TiNb₂C₂ [C2/c] by anisotropic Eliashberg theory in r²SCAN => superconducting transition temperature from anisotropic Eliashberg theory in r2SCAN, including any correction for spin-orbit coupling 6.3 K